Ni$_2$N (Pnnm) was studied in GGA-PBEsol, where its formation energy equals 0.12 eV atom⁻¹.
LaFe$_4$Al$_8$ (I4/mmm) was studied in r²SCAN, where its largest local moment equals 2.22 μ_B, its magnetization equals 0.00 T, its abs(P(E$_F$)) equals 0.00 % and its energy by which FM order is favored over the best competing order equals -6 meV per magnetic atom.
Na2V3O7 (P-3) was studied in r2SCAN+U, where its calculated direct gap E$_g$^dir equals 2.07 eV.
Ba$_2$Ta$_2$O$_7$ (C2/m) was studied in r²SCAN, where its total (electronic + ionic) dielectric constant equals 7.3.
Within r²SCAN, Ag2HgSnS2Se2 (Fmm2) is found to have a cell length a of 8.227 Å, a unit cell dimension b of 8.457 Å, a lattice parameter c of 12.14 Å, a mass per unit volume of 5.954 g/cm3, a mean NN distance of 2.511 Å and a shortest bond length from Hg to its first coordination sphere of 2.617 Å.
Within r2SCAN+rVV10, TiSbS4 (P2/m) is found to have a formation energy of -0.84 eV atom⁻¹.
CoAl$_3$ (P4$_2$/mnm) was studied in r²SCAN, where its unscreened intraband plasma energy equals 2.54 eV, its lowest principal unscreened plasma frequency equals 2.33 eV, its ħω of the lowest plasmon equals 17.38 eV, its solar absorptance at zero transmittance equals 48 %, its visible light transmittance of a 10 nm film equals 23 % and its hyperbolic window width equals 0.00 eV.
the TiAlN$_2$ (001) [rock salt (100)]/cubic TaN (100) interface was studied in r2SCAN+rVV10, where its work of separation equals 1.94 J/m2, its minimum distance across the interface d$_{min}$ equals 2.15 Å and its Φ(TiAlN$_2$) − Φ(TaN) equals -1.46 eV.
BaYAuSe3 (Cmcm) was studied in r2SCAN + spin-orbit coupling, where its valence-band spin splitting Δ$_v$ equals 0.00 meV, its VB spin-splitting coefficient α equals 0.00 eV Å, its spin splitting Δ$_{CB}$ equals 0.00 meV and its conduction-band spin-splitting constant α equals 0.00 eV Å.
Within r²SCAN, antiperovskite Co$_3$PdN is found to have a shear modulus of 86 GPa.
NaMg$_4$As$_3$ (R$\bar{3}$m) was studied in r²SCAN, where its formation energy equals -0.77 eV atom⁻¹.
Within a photodiode's simulation (drift-diffusion, with HSE06's gap and carriers and r2SCAN's spectrum), Ga6Se7 (P21/m) is found to have a bandwidth × quantum efficiency of 0.00 GHz and a QE at 850 nm of 0.00 %.